Formula; Space group; Case; Method; Remark; Result
CaRhAl5; P4/mmm, No. 123; Ga_Al center (12-fold site), 1 in 20; r2SCAN+SOC; doubtful; N(E) within ~0.4 eV of EF 0.327 states/eV per atom
TiTaRu6; P4/mmm, No. 123; -; HSE12; -; N(E) within ~0.4 eV of EF 0.753 states/eV per atom
ScMnAsO; P4/nmm; neutral O vacancy, 32-atom cell; r2SCAN; -; "N(E) within ~0.4 eV of EF 0.472 states/eV per atom; spin polarization P close to the Fermi level 2.30 %; largest single-site spin moment (m_max) 3.644 μB"
Ag3As2O8; P-1; -; HISS; -; N(E) within ~0.4 eV of EF 0.215 states/eV per atom
IrPt3; Pm-3m, No. 221; Ni_Ir center, 1 in 8; vdW-DF3-opt1; -; N(E) within ~0.4 eV of EF 1.464 states/eV per atom
ZrCo3B2; R-3m, No. 166; Y_Zr center (site 1 of 2), 1 in 6; vdW-DF-cx; -; N(E) within ~0.4 eV of EF 0.601 states/eV per atom
Y2GaSnGe; Cm, No. 8; -; HSE06; -; "N(E) within ~0.4 eV of EF 0.404 states/eV per atom; E_mix (ref. Y2GaGe2 and Y2GaSn2, both Immm) 20.91 meV atom⁻¹"
Ni3Sn; P63/mmc, No. 194; Zn_Sn center, 1 in 6; r2SCAN; doubtful: the average over energy may be far from the value at the Fermi level itself, and can even change the other way; N(E) within ~0.4 eV of EF 0.952 states/eV per atom